{"compound": "orthorhombic CuMn2Ge2", "space_group": "No. 51", "method": "r²SCAN", "theoretical electronic band gap [eV]": 0.0}
{"compound": "tetragonal Pd6TiSb", "space_group": "No. 123", "method": "r²SCAN", "real part of the dielectric function at 633 nm": -5.3, "ε″(633 nm)": 35}
{"compound": "triclinic SnCd7Si8As4P12", "space_group": "No. 1", "method": "r2SCANh", "total magnetic moment per atom [Bohr magnetons per atom]": 0.0}
{"compound": "orthorhombic Pd2Ca3As3", "space_group": "No. 63", "system": "spin polarisation off", "method": "r²SCAN", "mass per unit volume [g/cm³]": 5.31, "cohesive energy (E_coh) [eV/atom]": 3.98, "N(EF) [per eV per atom]": 0.287}